Calculated properties

compound	space group	measured	theory	result
BiCrO4	Cmcm	-	r²SCAN+U	energy above the ground-state hull 63 meV per atom; mass per unit volume 5.95 g/cc; formation energy per atom including spin-orbit coupling -1.553 eV per atom
MgSc2HfS6	R3	-	r²SCAN	energy above the ground-state hull 51 meV per atom; cohesion energy 5.32 eV per atom; mass per unit volume 3.83 g/cc; formation energy per atom including spin-orbit coupling -1.933 eV per atom
Rb3Cd2Cl2F5	I4/mmm	-	r²SCAN	energy above the ground-state hull 1 meV per atom; cohesion energy 3.46 eV per atom; mass per unit volume 4.30 g/cc
borohydride sodalite (Na4Al3Si3O12(BH4))	-	-	r²SCAN	energy above the ground-state hull 0.0 meV per atom; cohesion energy 5.34 eV per atom; mass per unit volume 2.22 g/cc
C8H4ClF3N4	P212121	-	r²SCAN+rVV10	energy above the ground-state hull 302 meV per atom; cohesion energy 5.01 eV per atom; mass per unit volume 1.84 g/cc
ReTe2Cl4	I-4	-	r²SCAN+rVV10	energy above the ground-state hull 5 meV per atom; cohesion energy 3.28 eV per atom; mass per unit volume 4.88 g/cc; formation energy per atom including spin-orbit coupling -0.655 eV per atom
Cs2CuVSe4	Fddd	-	r²SCAN+rVV10	energy above the ground-state hull 0.0 meV per atom; cohesion energy 3.78 eV per atom; mass per unit volume 4.59 g/cc
K5Hf2F13	C2/m	-	r²SCAN	energy above the ground-state hull 1 meV per atom; cohesion energy 5.06 eV per atom; mass per unit volume 3.94 g/cc; formation energy per atom including spin-orbit coupling -3.642 eV per atom
Cu2InAlSe2S2	C2	-	r²SCAN	energy above the ground-state hull 45 meV per atom; cohesion energy 3.81 eV per atom; mass per unit volume 4.78 g/cc
Sc6TeO12	R-3	-	r²SCAN	energy above the ground-state hull 0.0 meV per atom; cohesion energy 6.52 eV per atom; mass per unit volume 4.53 g/cc; formation energy per atom including spin-orbit coupling -3.327 eV per atom
C7H13NO8	P21	-	r²SCAN+rVV10	energy above the ground-state hull 135 meV per atom; cohesion energy 4.57 eV per atom; mass per unit volume 1.63 g/cc
TlThF5	P21/c	-	r²SCAN	energy above the ground-state hull 0.0 meV per atom; cohesion energy 5.54 eV per atom; mass per unit volume 7.65 g/cc; formation energy per atom including spin-orbit coupling -3.736 eV per atom
Rb2Sr2TeO6	C2/m	-	r²SCAN	energy above the ground-state hull 43 meV per atom; cohesion energy 4.32 eV per atom; mass per unit volume 4.50 g/cc; formation energy per atom including spin-orbit coupling -2.093 eV per atom
Cs2RbSiF7	Cmmm	-	r²SCAN	energy above the ground-state hull 5 meV per atom; cohesion energy 4.50 eV per atom; mass per unit volume 4.24 g/cc
Na2InPuBr8	P2/m	-	r²SCAN+U	energy above the ground-state hull 36 meV per atom; mass per unit volume 4.46 g/cc
CaWO4	I41/amd	CaWO4 (I41/a): formation enthalpy -381.5 kcal/mol (298 K, hydrogen reduction equilibrium); CaWO4 (scheelite, I41/a): density 6.116 g/cm³	r²SCAN	energy above the ground-state hull 55 meV per atom; cohesion energy 6.39 eV per atom; mass per unit volume 5.30 g/cc; formation energy per atom including spin-orbit coupling -2.813 eV per atom